Computed values

Calculations on Y2Ni3Al5 in Cmc2_1, No. 36 with DFT (r2SCAN) yield a resistivity times mean free path along worst axis of 77.5 ×10⁻¹⁶ Ω m². Calculations on Mn3CrS6 in R-3 (at 300 K) with DFT (r2SCAN) yield a cubic forces at classical thermal displacements percent of harmonic of 21, a four phonon percent of heat carrying phonons scattering of 4 and a tunnelling percent of conductivity of 13. With DFT (r2SCAN), we obtain for RbLaMo2O8 in P4/nnc, No. 126 a rms displacement at 298 K (O, c) of 0.116 Å and a rms displacement at 298 K (O, perpendicular to c) of 0.115 Å. Calculations on Pmmn Cu3Sn(021) on P21/m MoTe2(001) with r²SCAN+rVV10 yield a work of separation of 0.71 J/m², a shortest distance across of 2.58 Å and a contact potential of -0.26 eV.